DFT results

formula	symmetry	functional	result
SrNiCu4	Cmmm, orthorhombic	r²SCAN	conventional cell volume 182.6 Å³; number of atoms in the cell 12
H2HfTeO6	R-3, rhombohedral	PBE	conventional cell volume (hexagonal axes) 279.2 Å³; number of formula units Z 3
Mn2VO6	Pbcn, orthorhombic	r2SCAN+U	conventional cell volume 344.5 Å³; number of atoms in the cell 36; volume per atom 9.570 Å³
ZnBe5N4	P63mc	r²SCAN	conventional cell volume 149.4 Å³; number of atoms in the cell 20
rock-salt CdTe	Fm-3m	r²SCAN	conventional cell volume 223.6 Å³; number of formula units Z 4
bcc indium	-	AM05	conventional cell volume 52.68 Å³; number of atoms in the cell 2; volume per atom 26.34 Å³
Ga3Al2AsSb4	R3m	HISS	conventional cell volume (hexagonal axes) 823.1 Å³; number of formula units Z 3; volume per atom 27.44 Å³
PdCoO2 delafossite	-	vdW-DF	conventional cell volume (hexagonal axes, Z = 3) 132.9 Å³
Lu2Ni2Al	Immm	r²SCAN	conventional cell volume 174.9 Å³; number of atoms in the cell 10
HgPb3Se2Te2	Cmmm, orthorhombic	SevenNet-l3i5 (machine-learned potential)	conventional cell volume 502.8 Å³; number of formula units Z 2
FrCu3S2	P-3m1, trigonal	PBEsol	conventional cell volume (Z = 1) 163.1 Å³
Sr2FeO3H	Immm, orthorhombic	HSE06	conventional cell volume (14 atoms) 184.5 Å³; volume per atom 13.18 Å³
Al6BAs7	R3m, rhombohedral	r²SCAN	conventional cell volume (hexagonal axes, Z = 3) 909.5 Å³
MgLa2ZrO6	R-3, rhombohedral	PBEsol	conventional cell volume (hexagonal axes) 389.0 Å³; number of formula units Z 3
silicon monoselenide	C2/m, monoclinic	r2SCAN+rVV10	conventional cell volume (Z = 4) 209.7 Å³
titanium tetrafluoride	I4_122, tetragonal	r²SCAN	conventional cell volume 866.8 Å³; number of atoms in the cell 40
CdZnSSe	P3m1, trigonal	PET-OMat-S (machine-learned potential)	conventional cell volume (4 atoms) 99.39 Å³
LaNi2O3(NO2)	I-42m, tetragonal	r2SCAN+U	conventional cell volume (Z = 4) 504.4 Å³
CaZn	Pm-3m, cubic	PBEsol+D3(BJ)	conventional cell volume 44.44 Å³; number of formula units Z 1
magnesium hexafluorogermanate	R-3, rhombohedral	r²SCAN	conventional cell volume (hexagonal axes) 285.4 Å³; number of formula units Z 3; volume per atom 11.89 Å³
K2LiScI3Br3	Cm, monoclinic	PET-OMat-S (machine-learned potential)	conventional cell volume (20 atoms) 693.7 Å³; volume per atom 34.69 Å³
PbInSeI	R3m	r2SCAN+rVV10	conventional cell volume (hexagonal axes) 412.3 Å³; number of formula units Z 3
Nd2O3	Ia-3	r²SCAN	conventional cell volume (80 atoms) 1382 Å³
C15 ThIr2	-	r²SCAN	conventional cell volume (24 atoms) 452.2 Å³; volume per atom 18.84 Å³
YGaCu2O4	Imm2, orthorhombic	r²SCAN	conventional cell volume (Z = 4) 421.0 Å³
indium monotelluride	P6_3/mmc, hexagonal	HSE06+D3	conventional cell volume 271.4 Å³; number of atoms in the cell 8
MgAlPO	Imm2, orthorhombic	r2SCAN+rVV10	conventional cell volume (Z = 36) 2228 Å³
Sr2Ru2NiIrAs4	C222, orthorhombic	PET-OMat-S (machine-learned potential)	conventional cell volume 400.6 Å³; number of formula units Z 2
Sc3Se2S	Immm, orthorhombic	r²SCAN	conventional cell volume 234.4 Å³; number of atoms in the cell 12; volume per atom 19.53 Å³
Al2Ge2O7	C2/c	PBE	conventional cell volume (Z = 4) 523.7 Å³
W2MoS3Se3	Cm	PBE+D3(BJ)	conventional cell volume 335.3 Å³; number of atoms in the cell 18
BaCdGe	P63/mmc	PET-MAD-S 1.6 (machine-learned potential)	conventional cell volume 181.9 Å³; number of atoms in the cell 6